At the r2SCAN+rVV10 level, PtSbI (P2₁/m, No. 11) shows a volume of the conventional unit cell of 347.4 Å³ and a number of atoms in the cell of 12.

According to DFT-PBEsol, Hg₂Zn₂SeS₃ (C2, No. 5) has a volume of the conventional unit cell of 364.6 Å³, a number of formula units Z of 2 and a volume per atom of 22.79 Å³.

According to vdW-DF3-opt1, SiSSe (C2/m, No. 12) (remark: doubtful: it relaxed to a cell whose proportions differ from the given one's by over 8%) has a volume of the conventional unit cell (Z = 4) of 306.7 Å³.

At the PET-OMat-S (machine-learned potential) level, CaNiAl4Ge2 (R-3m) shows a volume of the conventional unit cell (hexagonal axes, Z = 3) of 462.9 Å³ and a volume per atom of 19.29 Å³.

At the hybrid DFT (HSE06) level, γ′-NbCo₃ shows a volume of the conventional unit cell of 45.95 Å³, a number of atoms in the cell of 4 and a volume per atom of 11.49 Å³.

At the WC level, PtNiGeSi (Pm) shows a volume of the conventional unit cell of 114.1 Å³, a number of formula units Z of 2 and a volume per atom of 14.26 Å³.

According to DFT (LDA), MnAu₅Ag₂ (I4/mmm, No. 139) has a volume of the conventional unit cell (Z = 2) of 256.6 Å³.

According to hybrid DFT (HSE06), L10 CoFe (P4/mmm, No. 123) (remark: doubtful) has a volume of the conventional unit cell (Z = 1) of 26.20 Å³ and a volume per atom of 13.10 Å³.

At the DFT (LDA) level, antiperovskite Sc₃InN shows a volume of the conventional unit cell (5 atoms) of 83.47 Å³.

At the OFR2 level, Mg₃Zn₄Si₂ (P-62m, No. 189) shows a volume of the conventional unit cell of 147.0 Å³, a number of atoms in the cell of 9 and a volume per atom of 16.34 Å³.

According to DFT-PBEsol, Ni₂AsPO₈ (Imm2, No. 44) has a volume of the conventional unit cell (24 atoms) of 211.4 Å³ and a volume per atom of 8.807 Å³.

According to PET-OMAD-S (machine-learned potential), HfNb5C3N3 (Cm) has a volume of the conventional unit cell of 263.5 Å³ and a number of atoms in the cell of 24.

At the r2SCAN+rVV10 level, TlLaCdCl₆ (P-31c, No. 163) shows a volume of the conventional unit cell (18 atoms) of 570.2 Å³.

At the PET-OMat-S (machine-learned potential) level, Pd₂Cd₅Ag (Cmmm, No. 65) (remark: doubtful: it relaxed to a cell whose proportions differ from the given one's by over 8%) shows a volume of the conventional unit cell (Z = 2) of 302.5 Å³.

At the DFT-PBEsol level, Mg₄ZrTiO₈ (P-1, No. 2) shows a volume of the conventional unit cell of 171.3 Å³ and a number of formula units Z of 1.

At the DFT (r2SCAN) level, B2 YIr (Pm-3m) shows a volume of the conventional unit cell of 39.92 Å³ and a number of formula units Z of 1.

At the DFT-PBE level, cubic perovskite SrHfO₃ shows a volume of the conventional unit cell of 71.50 Å³ and a number of atoms in the cell of 5.

According to PBE+D3(BJ), Ti₃ZrSe₆Te₂ (Pm, No. 6) has a volume of the conventional unit cell of 272.7 Å³ and a number of atoms in the cell of 12.

According to DFT (r2SCAN), Li₂SrMg₂P (Cmcm, No. 63) has a volume of the conventional unit cell of 528.2 Å³, a number of atoms in the cell of 24 and a volume per atom of 22.01 Å³.

At the DFT-PBE level, LaTeCl (P4/nmm) shows a volume of the conventional unit cell (6 atoms) of 173.3 Å³ and a volume per atom of 28.88 Å³.

At the r2SCAN+SOC level, InB3N2Sb2 (P-4m2) shows a volume of the conventional unit cell of 113.8 Å³ and a number of formula units Z of 1.

According to hybrid DFT (HSE06), La₂NiRhGe₆ (Amm2, No. 38) has a volume of the conventional unit cell of 383.0 Å³, a number of atoms in the cell of 20 and a volume per atom of 19.15 Å³.

According to DFT-PBEsol, Sn₂Te₅ (C2/m, No. 12) has a volume of the conventional unit cell (14 atoms) of 463.1 Å³.

According to DFT (r2SCAN), TaRuCo₂ (P4/mmm, No. 123) has a volume of the conventional unit cell (4 atoms) of 50.71 Å³.